Au1 Sr5 Zn4 (P4/mmm) | DFT (r2SCAN) | average partial charge on strontium by Bader partitioning: 1.25 e | average partial charge on gold by Bader partitioning: -1.45 e | average partial charge on zinc by Bader partitioning: -1.20 e
Eu2 O5 Ti1 (Pnma), calculated at 600 K | DFT (r2SCAN) | Λ_median of heat-carrying phonons: 28 nm | median group velocity vg of the heat carriers: 2.9 km s⁻¹ | median relaxation time of heat-carrying phonons: 8.1 ps
Al1 Bi1 Cd1 Te1 (R3m) | GW (G₀W₀@r²SCAN) | calculated band gap: 0.79 eV
TaNb2MoCo2 (Fmm2) | DFT (r2SCAN) | reflectance at a wavelength of 450 nm: 58 % | reflectance at a wavelength of 550 nm: 61 % | reflectance at a wavelength of 633 nm: 64 % | reflectance at a wavelength of 650 nm: 64 %
Ga12 Rh6 Sr1 (R-3m) | DFT (r2SCAN) | plasma energy: 3.27 eV | root-mean-square Fermi velocity: 5.04 ×10⁵ m/s | ρ·λ: 25.7 ×10⁻¹⁶ Ω m² | plasma frequency along the direction where it is lowest: 3.03 eV | Drude plasma energy (maximum over directions): 3.39 eV | ρλ along the most favorable axis: 24.6 ×10⁻¹⁶ Ω m²
K1 Se4 Tm1 Zr1 (P2_1/c) | r²SCAN+rVV10 | lowest E_f (antisite pair): -0.01 eV
Ce1 Cl5 Pm1 (P2_1/m) | r²SCAN+U | average QTAIM atomic volume of Ce: 21.5 Å³ | average QTAIM atomic volume of Pm: 19.4 Å³ | average QTAIM atomic volume of Cl: 29.2 Å³
TiMoN2 (Pmmn) | DFT (r2SCAN) | bulk modulus B0: 331 GPa
As1 C3 Hf4 (P6_3/mmc) | DFT (r2SCAN) | D(EF) with spin-orbit interaction: 0.20 per eV per atom
Al1 Cr1 O8 W2 (P2/c), calculated at 600 K | r²SCAN+U | a-axis κph within one 100 nm crystallite: 4.1 W/(m·K) | grain-interior phonon thermal conductivity parallel to b at 100 nm grain size: 3.4 W/(m·K) | phonon thermal conductivity in the c direction inside one 100 nm grain: 3.6 W/(m·K)
H1 K1 Na2 O2 (I4mm), point defect Va_Na, in the growth environment that most promotes this defect | r²SCAN with HSE06 band edges (remark: further charges may be stable) | E_form (EF at midgap): -0.06 eV
Au2 P2 Th1 (P-3m1) | DFT (r2SCAN) | energy separation ΔE to the next valence band: 0.00 eV